Computed values

According to r2SCAN, CoZn2In [P21] has a magnetic moment of 1.57 μB per formula unit.
At the r2SCAN level, GeNbO [I4/mmm] shows a total magnetic moment of 0.00 μB per formula unit.
At the r2SCAN+rVV10 level, Rb2LiTaO4 [P2/c] shows a magnetic moment of 0.00 μB per formula unit.
According to r2SCAN, Nb2Fe3Si [P63/mmc] has a magnetic moment per formula unit of 0.00 μB.